BiAgBa [No. 194]
functional: r²SCAN+rVV10
cell volume V (Z = 2): 196.1 Å³